Crystal	Space group	Theory	Result
hexagonal AuCd$_3$	P6$_3$cm, no. 185	r2SCAN+rVV10	unit-cell volume (Z = 6) 489.1 Å³; volume per atom 20.38 Å³
orthorhombic ZrPdGeSi	Pmn2$_1$, no. 31	GGA-PBEsol	unit-cell volume (Z = 2) 128.7 Å³
SnO2	Pnma	MACE-MPA-0 (machine-learned potential)	unit-cell volume (Z = 4) 146.0 Å³
tetragonal Fe$_3$Co	P4/nmm, no. 129	r²SCAN	unit-cell volume (8 atoms) 92.08 Å³
rutile MgF$_2$	-	PET-MAD-S 1.6 (machine-learned potential)	unit-cell volume 64.79 Å³; number of formula units Z 2; volume per atom 10.80 Å³
orthorhombic SnCP$_2$H$_5$I$_3$	Amm2, no. 38	GGA-PBE	unit-cell volume 654.3 Å³; number of atoms in the cell 24; volume per atom 27.26 Å³
tetragonal Mg$_2$PdAg	P4/mmm, no. 123	r²SCAN	unit-cell volume (4 atoms) 67.56 Å³
monoclinic Si$_3$GeS$_4$	Cm, no. 8	HSE06+D3(BJ)	unit-cell volume 348.0 Å³; number of formula units Z 2; volume per atom 21.75 Å³
orthorhombic Mg$_3$Cu$_2$Zn	Cmmm, no. 65	GGA-PBEsol	unit-cell volume (12 atoms) 188.2 Å³
tetragonal Ni$_2$IrPd$_7$	P4/mmm, no. 123	r²SCAN	unit-cell volume (Z = 1) 140.3 Å³; volume per atom 14.03 Å³
tetragonal PbSn$_4$Se$_5$	I4/mmm, no. 139	r²SCAN	unit-cell volume (20 atoms) 553.8 Å³; volume per atom 27.69 Å³
trigonal IrCu$_6$Zn$_{10}$	P-31m, no. 162	r²SCAN	unit-cell volume 223.7 Å³; number of atoms in the cell 17
tetragonal TiPdZn$_2$	P4/mmm, no. 123	GGA-PBEsol	unit-cell volume 57.56 Å³; number of atoms in the cell 4
hexagonal AuAlS$_2$	P6$_3$/mmc, no. 194	mBEEF	unit-cell volume (Z = 2) 155.1 Å³
cubic SnSTe	F-43m, no. 216	mBEEF	unit-cell volume 1411 Å³; number of formula units Z 16
orthorhombic BaSrCd$_2$Zn$_2$N$_4$	Amm2, no. 38	PET-MAD-S 1.6 (machine-learned potential)	unit-cell volume 353.9 Å³; number of formula units Z 2
trigonal Mg$_3$SSe$_2$	P3m1, no. 156	GGA-PBEsol	unit-cell volume (12 atoms) 298.8 Å³
tetragonal Hf$_2$Au$_3$	P4/nmm, no. 129	GGA-PBEsol	unit-cell volume (Z = 2) 183.2 Å³; volume per atom 18.32 Å³
monoclinic AuRuF$_7$	P2$_1$/c, no. 14	r2SCAN+rVV10	unit-cell volume (Z = 4) 516.6 Å³
tetragonal AgAu$_2$InSn$_2$	P-4m2, no. 115	WC	unit-cell volume (Z = 1) 139.5 Å³
cubic NeRh$_4$P$_{12}$	Im-3, no. 204	r²SCAN	unit-cell volume 520.2 Å³; number of atoms in the cell 34
tetragonal Mg$_2$ScPd$_3$	P4/mmm, no. 123	BEEF-vdW	unit-cell volume (6 atoms) 103.4 Å³
orthorhombic WMo$_3$S$_8$	Imm2, no. 44	r2SCAN+rVV10	unit-cell volume (24 atoms) 434.1 Å³
tetragonal ZrTiGe	I4/mmm, no. 139	PET-OMat-S (machine-learned potential)	unit-cell volume 217.9 Å³; number of atoms in the cell 12
orthorhombic CsAcSiS$_4$	P2$_1$2$_1$2$_1$, no. 19	HSEsol	unit-cell volume 806.1 Å³; number of atoms in the cell 28; volume per atom 28.79 Å³
trigonal ScInGaN$_3$	P3m1, no. 156	PET-MAD-S 1.6 (machine-learned potential)	unit-cell volume (Z = 1) 66.24 Å³
monoclinic In$_5$AlAsNSb$_4$	Pm, no. 6	GGA-PBE	unit-cell volume 361.8 Å³; number of formula units Z 1
orthorhombic PdSc$_2$O$_4$	Pbcn, no. 60	r²SCAN	unit-cell volume (28 atoms) 334.6 Å³
Fe1 Mo1 O6 Y2	P2<sub>1</sub>/c	r2SCAN+U	unit-cell volume 236.6 Å³; number of formula units Z 2; volume per atom 11.83 Å³
AuCu2Mg	I-4m2	GGA-PBEsol	unit-cell volume 113.4 Å³; number of atoms in the cell 8
tetragonal Ba$_5$Sn	P4/mmm, no. 123	r²SCAN	unit-cell volume (Z = 1) 342.2 Å³
tetragonal MgCd$_3$Se$_4$	P-4m2, no. 115	r²SCAN	unit-cell volume 226.0 Å³; number of atoms in the cell 8